First-principles data

Sc$_3$FeO$_6$ (Ia$\bar{3}$, no. 206) by HSE06 hybrid DFT -> magnetic moment 0.00 μB per formula unit
AlNaK$_2$As$_2$ (Ibam, no. 72) by PBE0 -> net moment 0.00 μB/formula unit
B35 SnCo by r2SCAN meta-GGA -> total magnetic moment per formula unit 0.00 μB
AgMg$_3$Sb$_3$ (P3m1, no. 156) by r²SCAN+rVV10 -> total spin moment per formula unit 0.00 μB